PBEsol predicts that CaIn2O4 (Fd-3m) has a net moment of 0.00 μB per atom. r2SCAN+rVV10 gives the (0001) surface of ScInSe2 (R-3m) a surface ionization energy of 4.33 eV. rVV10 gives C8H2Cl4O4 (C2/m) (in the C8H2Br4O4 lattice) a lowest optical phonon at the zone centre (negative if imaginary) of 38.88 cm⁻¹. r2SCAN gives Rh2NbIn (I4/mmm) a states at the Fermi level of 0.50 per eV per atom. r2SCAN gives FrHg3F9 (P6/mmm) an interband ε2 (0.5 eV) of 7.5, an interband ε2 (0.75 eV) of 3.7, an interband ε2 (1 eV) of 1.5, an interband ε2 (1.25 eV) of 0.76, an interband ε2 (1.5 eV) of 0.22 and an interband ε2 (2 eV) of 0.10. HSE06 gives MnS2 (P-3m1) ((0001) biaxial strain, ε = +1.2%) a net moment of 1.00 μB per atom. r2SCAN predicts that LaPtO (Cmcm) has an energy of formation of -2.28 eV per atom. r2SCAN predicts that Y2Ba2O5 (P4/mmm) (remark: has imaginary modes; without LO-TO splitting) has a top optical phonon of 696 cm⁻¹. r2SCAN+rVV10 with HSE06 band edges predicts that P63mc GaN(10-10) on R-3c TeO3(01-12) has a valence offset (film less substrate) of 1.70 eV and a conduction offset (film less substrate) of 1.75 eV. r2SCAN+D3(BJ) predicts that Sc2AsPS8 (P1) has a calculated band gap of 1.70 eV. r2SCAN+rVV10 predicts that C16H17IO3 (P-1) has an energy above hull of 228 meV/atom, a cohesive energy of 4.81 eV/atom, a density of 1.78 g/cm³ and a formation energy with spin-orbit coupling of -0.133 eV/atom. r2SCAN gives RuNiSrSi2 (I-4m2) an elastic constant (C11) of 213 GPa, an elastic constant (C12) of 77.6 GPa, an elastic constant (C13) of 52.8 GPa, an elastic constant (C33) of 68.4 GPa, an elastic constant (C44) of 79.7 GPa and an elastic constant (C66) of 99.5 GPa. r2SCAN predicts that GaBa5Si2 (I4/mcm) has a lattice constant a of 8.510 Å and a lattice constant c of 17.18 Å. r2SCAN+rVV10 predicts that C13H15NO4 (P-1) has a density of 1.43 g/cm³. HSE06+SOC predicts that Si0.90625Sn0.09375/Si0.25Ge0.75 on Si0.25Ge0.75(001) has an electron barrier from the first layer into the second of 0.503 eV and a calculated second layer's gap of 0.925 eV. r2SCAN+rVV10 shifted to the HSE06 gap gives C14H19NO (P21) an onset of direct absorption at 1 per μm of 4.99 eV, a calculated onset above band gap of 0.07 eV, an onset of direct absorption at 10 per μm of 5.13 eV, a direct absorption at 589 nm of 0.00 per μm and an efficiency of an ideal solar cell 0.5 μm thick by direct absorption of 0.0 %.